Calculated properties

| Formula | Symmetry | Method | Result |
|---|---|---|---|
| trigonal GaAlP₂ | P3m1 | PBE+D2 | unit cell volume 80.10 Å³; number of formula units Z 1 |
| 1T-niobium ditelluride | P3̄m1 | PBE+D3(BJ) | unit cell volume (Z = 1) 75.33 Å³ |
| cubic MnIr₃ | Pm3̄m | SevenNet-0 (machine-learned potential) | unit cell volume (Z = 1) 55.52 Å³ |
| Hg3Cd3Sb4Se12 | R3 | DFT (r2SCAN) | unit cell volume (hexagonal axes) 2179 Å³; number of formula units Z 3 |
| tetragonal Li₂RaGeSe₄ | I4̄2m | PET-MAD-S 1.6 (machine-learned potential) | unit cell volume (Z = 2) 438.6 Å³; volume per atom 27.41 Å³ |
| tetragonal MnNi₆Sn | P4/mmm | DFT (PBEsol) | unit cell volume (Z = 1) 92.82 Å³; volume per atom 11.60 Å³ |
| C40 niobium disilicide | P6₂22 | DFT (PBEsol) | unit cell volume (9 atoms) 129.4 Å³ |
| tetragonal Cu₆NbO₈ | I422 | DFT (r2SCAN) | unit cell volume (30 atoms) 380.7 Å³ |
| tetragonal Ga₇N₅P₂ | I4̄m2 | GFN1-xTB (tight binding) | unit cell volume (28 atoms) 436.2 Å³ |
| monoclinic TiNiCu₃ | Cm | DFT (r2SCAN) | unit cell volume 120.0 Å³; number of formula units Z 2 |
| trigonal TiNb₃C₂As₂ | P3m1 | DFT (r2SCAN) | unit cell volume 112.6 Å³; number of atoms in the cell 8 |
| monoclinic YbAlF₅ | C2/c | DFT (r2SCAN) | unit cell volume (28 atoms) 378.8 Å³ |
| Hf3Sb4 | I4/mmm | DFT (r2SCAN) | unit cell volume (14 atoms) 323.2 Å³ |
| Y2InGa3 | Fmmm | DFT (r2SCAN) | unit cell volume 1070 Å³; number of formula units Z 8 |
| trigonal NbSn₄S₆Se₄ | P3m1 | BEEF-vdW | unit cell volume (Z = 1) 391.8 Å³; volume per atom 26.12 Å³ |
| monoclinic CuGaSi₂O₆ | C2/c | hybrid DFT (HSE06) | unit cell volume 563.2 Å³; number of atoms in the cell 40; volume per atom 14.08 Å³ |